DFT results

- orthorhombic Ag2O3 (No. 43): GGA-PBEsol frequency of the lowest Γ-point optical mode (negative values denote imaginary frequencies) 104.5 cm-1, isotropically averaged linear thermal expansion coefficient (TEC) at 300 K 6.640 ppm/K, thermodynamic Grüneisen parameter γth at 300 K 0.599, heat capacity at constant pressure (300 K) 98.15 J/(mol K), third-law entropy at 298.15 K 105.55 J/(mol K)
- orthorhombic Li2CdSiO4 (No. 31): r²SCAN vib. entropy (50 K) 9.6 J/(mol K), vib. entropy (100 K) 32.0 J/(mol K), vib. entropy (200 K) 83.2 J/(mol K), vib. entropy (298 K) 131.2 J/(mol K), vib. entropy (600 K) 244.0 J/(mol K), vib. entropy (1000 K) 338.4 J/(mol K)
- rhombohedral perovskite BiAlO3: r²SCAN frequency of the lowest Γ-point optical mode (negative values denote imaginary frequencies) 79.72 cm-1, isotropically averaged linear thermal expansion coefficient (TEC) at 300 K 7.256 ppm/K, thermodynamic Grüneisen parameter γth at 300 K 1.049, heat capacity at constant pressure (300 K) 95.30 J/(mol K), third-law entropy at 298.15 K 98.05 J/(mol K)
- Ag3Al5 (Amm2): r²SCAN convex hull distance ΔE_hull 38 meV per atom, cohesive energy Ec 3.32 eV per atom, total DOS at the Fermi energy 0.31 per eV per atom, bare linear specific-heat coefficient γb 5.92 mJ/(mol K²), density 5.81 g/cm³
- monoclinic NiZrSe2 (No. 10): r²SCAN convex hull distance ΔE_hull 97 meV per atom, cohesive energy Ec 4.94 eV per atom, total DOS at the Fermi energy 0.11 per eV per atom, bare linear specific-heat coefficient γb 1.04 mJ/(mol K²), density 6.59 g/cm³
- Cu3Sn (Sn → Ga substitution at 4 of 10 Sn sites): r²SCAN volume change on formation from the elements -9.17 %, enthalpy of formation from the elements -0.0389 eV/atom, decomposition energy (compound minus competing phases) 0.015 eV/atom
- rhombohedral Co3AsO8 (No. 166), at 10 GPa: PBEsol+DMFT Sommerfeld coefficient γ 93.05 mJ/(mol K²)
- orthorhombic CaPdSi (No. 44): r²SCAN convex hull distance ΔE_hull 24 meV per atom, cohesive energy Ec 4.42 eV per atom, total DOS at the Fermi energy 0.38 per eV per atom, bare linear specific-heat coefficient γb 2.73 mJ/(mol K²), density 5.09 g/cm³
- rhombohedral YHfZn17 (No. 160): r²SCAN convex hull distance ΔE_hull 12 meV per atom, cohesive energy Ec 2.07 eV per atom, total DOS at the Fermi energy 0.18 per eV per atom, bare linear specific-heat coefficient γb 8.2 mJ/(mol K²), density 8.04 g/cm³, energy of formation including the spin-orbit interaction -0.202 eV per atom
- tetragonal GdCo2SiP (No. 107): r²SCAN convex hull distance ΔE_hull 16 meV per atom, cohesive energy Ec 5.20 eV per atom, total DOS at the Fermi energy 0.43 per eV per atom, bare linear specific-heat coefficient γb 5.10 mJ/(mol K²), density 7.75 g/cm³
- CuSn with Au on 3 of 10 Cu sites: r²SCAN volume change on formation from the elements -2.65 %, enthalpy of formation from the elements -0.1008 eV/atom, decomposition energy (compound minus competing phases) -0.0030 eV/atom
- V4Mn3Ru (Pmmm): r²SCAN convex hull distance ΔE_hull 8 meV per atom, cohesive energy Ec 4.59 eV per atom, total DOS at the Fermi energy 0.53 per eV per atom, bare linear specific-heat coefficient γb 10.00 mJ/(mol K²), density 7.26 g/cm³